First-principles data

NbSi<sub>4</sub>C<sub>5</sub> in I-4m2, No. 119, neutral Si-site vacancy (V<sub>Si</sub>) (site 2 of 2), relative to the pure elements, supercell of 50 atoms | HSE (remark: doubtful: it includes the strain energy of another functional's geometry) | energy of formation: 4.3 eV
LiSr<sub>3</sub>AlSb<sub>2</sub>Se<sub>2</sub> in P2<sub>1</sub>/c, No. 14, neutral Se-site vacancy (V<sub>Se</sub>), under selenium-rich conditions | r²SCAN+rVV10 | energy of formation: 5.2 eV
LiO in P42/mnm, neutral O vacancy, 32-atom cell, Li-rich | GGA-PBEsol | energy of formation: -2.1 eV
Hf<sub>4</sub>ZrS<sub>9</sub>Se in P3m1, No. 156, neutral antisite S on the Hf sublattice (S<sub>Hf</sub>) (site 2 of 4), relative to the pure elements, supercell of 45 atoms | rVV10 | energy of formation: 5.1 eV
lanthanum vanadium platinum silicide La<sub>2</sub>VPt<sub>3</sub>Si<sub>4</sub> in P-4m2, No. 115, neutral antisite Si on the Pt sublattice (Si<sub>Pt</sub>) (5-fold site), relative to the pure elements, supercell of 30 atoms | HSE (remark: doubtful: it includes the strain energy of another functional's geometry) | energy of formation: 1.9 eV
Sn<sub>5</sub>Ge<sub>2</sub>Si<sub>5</sub> in P1, No. 1, neutral antisite Ge on the Sn sublattice (Ge<sub>Sn</sub>) (site 2 of 5), relative to the pure elements, supercell of 24 atoms | HSE (remark: doubtful: it includes the strain energy of another functional's geometry) | energy of formation: 0.0 eV
YNi<sub>2</sub>Ga intermetallic in P6<sub>3</sub>/mmc, No. 194, neutral C in an interstitial position (C<sub>i</sub>), relative to the pure elements, supercell of 32 atoms | HSE (remark: doubtful: it includes the strain energy of another functional's geometry) | energy of formation: 1.2 eV
Ca<sub>3</sub>YNi<sub>8</sub> intermetallic in Cm, No. 8, neutral Ca-site vacancy (V<sub>Ca</sub>) (next to 3 Ca, 12 Ni and 1 Y), relative to the pure elements, supercell of 36 atoms | GGA-PBEsol | energy of formation: 1.1 eV